crystal & space group & system & method & remark & result \\
\hline
orthorhombic Co$_2$PdZn$_8$ & No. 71 & - & DFT (r2SCAN) & - & field gradient Vzz (Co) 6.82 ×10²¹ V/m²; field gradient's asymmetry (Co) 0.70; quadrupole coupling size (Co) 69.2 MHz; highest NQR line (Co) 14.1 MHz; field gradient Vzz (Pd) -3.13 ×10²¹ V/m²; field gradient's asymmetry (Pd) 0.09 \\
tetragonal Y$_2$Pt$_4$AuGe$_3$ & No. 115 & - & DFT (r2SCAN) & - & mean Bader charge (Y) 1.86 e; mean Bader charge (Pt) -1.02 e; mean Bader charge (Au) -0.51 e; mean Bader charge (Ge) 0.29 e \\
CaBiSe2F & P4/nmm & - & r2SCAN shifted to the HSE06 gap + spin-orbit coupling & - & direct absorption at 589 nm 62 per μm; efficiency of an ideal solar cell 0.5 μm thick by direct absorption 12.4 % \\
zircon-type ZrSiO$_4$ & - & at 600 K & DFT (r2SCAN) & - & lattice thermal conductivity (a) 9.7 W/(m K); lattice thermal conductivity (b) 9.7 W/(m K); lattice thermal conductivity (c) 12 W/(m K) \\
orthorhombic lanthanum lutetium oxide & - & at 300 K & DFT (r2SCAN) & - & lattice thermal conductivity (a) 2.9 W/(m K); lattice thermal conductivity (b) 2.9 W/(m K); lattice thermal conductivity (c) 2.7 W/(m K) \\
graftonite-type manganese(II) phosphate & - & - & r2SCAN+U and HSE06 & - & electronic permittivity 2.93; ionic permittivity 7.51; refractive index 1.71; birefringence 0.022; reflectance below the gap 0.069; electronic polarisability 14.6 Å³ per formula unit \\
orthorhombic CuGa$_2$AsTe$_2$ & No. 36 & - & r2SCAN+rVV10 & - & bulk modulus 58 GPa \\
monoclinic LiSrGaP$_2$ & No. 12 & - & DFT (r2SCAN) & - & volume 21.0 Å³ per atom \\
trigonal IrCo$_4$Ni$_3$ & No. 156 & - & DFT (r2SCAN) & - & formation energy 0.05 eV per atom \\
ThCuPO & P4/nmm & -2% biaxial strain in the (110) plane & GAM & - & volume 15.2 Å³ per atom \\
orthorhombic K$_3$Y(BO$_3$)$_2$ & No. 58 & positive charge carriers (holes) & r2SCAN + spin-orbit coupling & - & highest power factor over relaxation time (300 K) 8.1 ×10¹⁰ W/(m K² s); highest power factor over relaxation time (600 K) 18 ×10¹⁰ W/(m K² s); highest power factor over relaxation time (900 K) 22 ×10¹⁰ W/(m K² s) \\
S in Ir at 650 K & - & - & DFT (r2SCAN) & - & free energy of segregation to grain boundaries -1.686 eV; segregation energy at the deepest site -2.052 eV; volume added per dissolved atom 2.438 Å³ \\
BaSnSi3O9 & P-6c2 & Sn on Si's site, in the growth that favours it most & r2SCAN with HSE06 band edges & - & formation energy with Fermi level at valence band top (charge 0) 1.83 eV; formation energy with Fermi level at valence band top (charge -1) 6.76 eV; formation energy with Fermi level at valence band top (charge -2) 11.81 eV \\
trigonal W$_2$MoVTe$_8$ & No. 156 & substitutional antimony on the tellurium site (Sb$_\text{Te}$) (site 3 of 8), 1 in 24 & PBE0 & doubtful: the moment doesn't fit the electron count, so bands are partly filled on this k-mesh & calculated gap between filled and empty levels 0.000 eV; net spin moment of the cell 5 μB; largest spin moment on one atom 1.926 μB \\
BaZnO2 & R-3m & - & DFT (r2SCAN) & - & energy above hull 155 meV/atom; cohesive energy 4.40 eV/atom; density 4.39 g/cm³ \\
Cr2ZrSbO8 & Cmmm & - & r2SCAN+U & - & resistivity times mean free path along worst axis 63.4 ×10⁻¹⁶ Ω m²; spin polarisation of current 100 % \\
tetragonal ordered W$_{0.5}$Mo$_{0.5}$B & No. 119 & - & DFT (r2SCAN) & - & absorption of a small sphere in water (400 to 700 nm) 13 μm²/μm³; absorption of a small sphere in water (700 to 1350 nm) 3.7 μm²/μm³ \\
hexagonal Sc$_3$Zr$_3$RuTe$_2$ & No. 189 & - & DFT (r2SCAN) & - & mean Bader basin volume (Sc) 12.1 Å³; mean Bader basin volume (Zr) 20.4 Å³; mean Bader basin volume (Ru) 30.3 Å³; mean Bader basin volume (Te) 32.2 Å³ \\
Pb6PoS5 & C2/m & - & r2SCAN+rVV10 & - & band centre from the valence band top (filled shells, S 3p) -2.74 eV \\
hexagonal TaIr$_3$ & No. 194 & - & DFT (r2SCAN) & - & interband ε2 (0.5 eV) 30; interband ε2 (0.75 eV) 26; interband ε2 (1 eV) 23; interband ε2 (1.25 eV) 18; interband ε2 (1.5 eV) 20; interband ε2 (2 eV) 24 \\
cubic Sm$_2$V$_2$O$_7$ & No. 227 & - & r2SCAN+U & - & bulk modulus 208 GPa \\
hexagonal BaRh$_6$Sb$_4$ & No. 187 & - & DFT (r2SCAN) & - & states at the Fermi level 0.55 per eV per atom \\
ZrRuSi/β-Ga$_2$O$_3$ (100) contact & - & - & DFT (r2SCAN) & - & interface energy -1.45 J/m² \\
monoclinic Mn$_2$FeSe$_4$ & No. 12 & - & DFT (r2SCAN) & - & states at the Fermi level 0.29 per eV per atom \\
rhombohedral Ba$_2$PtGa & No. 160 & - & hybrid DFT (HSE06) & doubtful & mean Fermi velocity 2.913 10⁵ m/s \\
cubic Rh$_2$CoSi & No. 225 & - & DFT (r2SCAN) & - & largest atomic moment 2.04 μB; magnetisation 0.66 T; size of the spin polarisation at Fermi level 18 %; lead of parallel spins over the best other order 99 meV per magnetic atom \\
Mg2Al2Po5 & P-3m1 & - & hybrid DFT (HSE06) & without spin-orbit coupling & calculated band gap 0.26 eV \\
tetragonal NaZnP & No. 129 & - & DFT (r2SCAN) & - & field gradient Vzz (Na) -0.064 ×10²¹ V/m²; field gradient's asymmetry (Na) 0.00; quadrupole coupling size (Na) 0.160 MHz; highest NQR line (Na) 0.080 MHz; field gradient Vzz (Zn) -0.69 ×10²¹ V/m²; field gradient's asymmetry (Zn) 0.00 \\
rhombohedral LiGdS$_2$ & No. 166 & - & r2SCAN shifted to the HSE06 gap & - & refractive index at 589 nm (across c) 2.54; refractive index at 589 nm (along c) 2.41 \\
SrHfSi3O9 & P-6c2 & Nb on Hf's site & r2SCAN with HSE06 band edges & - & transition level above valence band (0/-1) 5.29 eV \\
monoclinic Ca$_3$Ir$_4$Ga$_7$ & No. 12 & - & DFT (r2SCAN) & - & interband ε2 (0.5 eV) 68; interband ε2 (0.75 eV) 58; interband ε2 (1 eV) 40; interband ε2 (1.25 eV) 30; interband ε2 (1.5 eV) 27; interband ε2 (2 eV) 17 \\
Ca3Au2Zn3 & Cmcm & - & DFT (r2SCAN) & - & unscreened plasma energy of free electrons 3.64 eV; least unscreened plasma energy over polarisations 2.32 eV; lowest plasmon 11.22 eV; plasmonic quality −ε1/ε2 at 633 nm 0.73; sunlight absorbed by an opaque piece 30 %; daylight through a 10 nm film 35 % \\